DFT results

NbSi2 on SiGe(001) | r²SCAN | energy per unit interface area 1.56 J m⁻²
triclinic Fe2Ti3SbP6O24 (space group P1, #1), 121Sb nuclear gamma resonance (NGR) spectrum | r²SCAN | isomer shift at Sb nuclei (InSb standard) -10.03 mm/s | quadrupolar coupling constant at the Sb nucleus 2.42 mm/s | principal EFG component Vzz at the Sb site -5.53 ×10²¹ V/m² | quadrupole asymmetry parameter for antimony 0.33
tetragonal BaPd4Si4 (barium palladium silicide) (space group I4/m, #87) | r²SCAN | elastic constant C11 169 GPa | elastic constant C12 99.1 GPa | elastic constant C13 60.8 GPa | elastic constant C33 263 GPa | elastic constant C44 26.2 GPa | elastic constant C66 55.3 GPa
gray As | optB86b-vdW | density 5.68 g/cc | signed distance to the hull of all other phases (positive above) 0 meV/atom | density of states at the Fermi energy 0.08 per eV per atom [experiment: density 5.72 g/cm³ (grey metallic (rhombohedral))]
orthorhombic ZrPd6Pt5 intermetallic (space group Immm, #71) | r²SCAN | imaginary part of the dielectric constant due to interband transitions at 0.5 eV 131 | imaginary part of the dielectric constant due to interband transitions at 0.75 eV 82 | imaginary part of the dielectric constant due to interband transitions at 1 eV 64 | imaginary part of the dielectric constant due to interband transitions at 1.25 eV 47 | imaginary part of the dielectric constant due to interband transitions at 1.5 eV 36 | imaginary part of the dielectric constant due to interband transitions at 2 eV 25
Fe(SCN)2 (space group C2/m) | r2SCAN+rVV10 | electron m* (∥ a) 1.5 m_0 | electron effective mass along b 9.6 m_0 | me* (⊥ ab) 46 m_0
trigonal Co3Si2Ge (space group P-3m1, #164) | mBEEF (remark: doubtful: the cell and its end members may not have kept one structure) | alloy formation enthalpy from the Pm-3m parent compounds CoSi and CoGe 27.23 meV/atom
BaSr2As4 (space group Fdd2) | r2SCAN+rVV10 | principal EFG component Vzz at the Ba site 5.25 ×10²¹ V/m² | quadrupole asymmetry parameter for barium 0.28 | magnitude of the Ba quadrupole coupling constant 29.9 MHz | position of the highest-frequency peak in the barium NQR spectrum 15.2 MHz | principal EFG component Vzz at the Sr site -2.99 ×10²¹ V/m² | quadrupole asymmetry parameter for strontium 0.56
α-quartz SiO2 (space group P3221), As on Si's site next to C on O's site | HSE06 (remark: As_Si–C_O can rearrange into a lower defect) | metastable E(-/2-) - E_VBM 7.58 eV | metastable E_CBM - E(-/2-) 0.20 eV
trigonal ordered Cd0.5Zn0.5Te (space group P3m1, #156) | r²SCAN (remark: signs depend on the cell's orientation) | second-order NLO tensor element d33 78.2 pm/V | second-order NLO tensor element d31 -22.6 pm/V | second-order NLO tensor element d22 -3.62 pm/V
monoclinic Ce3Al2I2 (cerium aluminum iodide) (space group C2/m, #12) | r2SCAN+rVV10 | n(I 5p) per atom summed over filled states 5.2 | occupied I 5p band center relative to the Fermi level -4.79 eV
hexagonal Mg3BN3, biaxial ε∥ = -0.5%, (11-20) plane | HSE06 | theoretical smallest direct gap 2.539 eV | strain energy 0.283 meV/atom | average in-plane normal stress (+ tensile, − compressive) -1.027 GPa
orthorhombic NiGe(001) grown on rhombohedral KNdS2(10-14) | r2SCAN+rVV10 | minimum atom–atom distance between film and substrate 2.31 Å | interface dipole barrier 1.50 eV
cubic Cu3MgFe4O12 (copper magnesium iron oxide) (space group Im-3, #204) | r2SCAN+U | average Bader volume of Cu 8.9 Å3 | average Bader volume of Mg 5.8 Å3 | average Bader volume of Fe 7.1 Å3 | average Bader volume of O 11.2 Å3
RbMgSbI6 (space group P312), at 4 GPa | optB86b-vdW | theoretical E_gap 2.24 eV
monoclinic Zn2NpO10P2 (space group C2/m, #12) | r²SCAN | energy above the convex hull 0.0 meV/atom | cohesive energy 5.25 eV atom⁻¹ | density 5.15 g/cc | energy of formation including the spin-orbit interaction -2.431 eV atom⁻¹
Pd3Cu (space group Pm-3m) | r²SCAN | imaginary part of the dielectric constant due to interband transitions at 0.5 eV 72 | imaginary part of the dielectric constant due to interband transitions at 0.75 eV 41 | imaginary part of the dielectric constant due to interband transitions at 1 eV 33 | imaginary part of the dielectric constant due to interband transitions at 1.25 eV 27 | imaginary part of the dielectric constant due to interband transitions at 1.5 eV 24 | imaginary part of the dielectric constant due to interband transitions at 2 eV 18
tetragonal Mn3Rh4Sb (manganese rhodium antimonide) (space group I4/mmm, #139) | r²SCAN | wavelength at the reflectance minimum 410 nm | reflectance R(λ_dip) 40 %
Gd3YO6 (space group R-3) | r²SCAN | maximum spin moment within an atomic sphere 6.84 μB
stannite-type HgCu2GeS4 | r²SCAN | mean linear expansion coefficient α at 100 K 5.2 10⁻⁶/K | mean linear expansion coefficient α at 200 K 9.1 10⁻⁶/K | mean linear expansion coefficient α at 300 K 10.4 10⁻⁶/K | mean linear expansion coefficient α at 400 K 11.0 10⁻⁶/K | mean linear expansion coefficient α at 500 K 11.2 10⁻⁶/K | mean linear expansion coefficient α at 700 K 11.5 10⁻⁶/K
orthorhombic ScSbO4 (space group Pnc2, #30) | r2SCAN+rVV10 | modulus of elasticity in shear 86 GPa | Young modulus 224 GPa
tetragonal Hf4WRu intermetallic (space group P4/mmm, #123) | r²SCAN | volume per atom 19.0 A^3/atom
Sc3Pt2Ag3 (space group P31m), neutral Ag vacancy, 24-atom cell, from the pure elements | r²SCAN | formation enthalpy 1.21 eV
trigonal Ba3SSe2 (space group P-3m1, #164) | LDA | softest optical mode frequency at q = 0 (negative if unstable) 65.38 cm⁻¹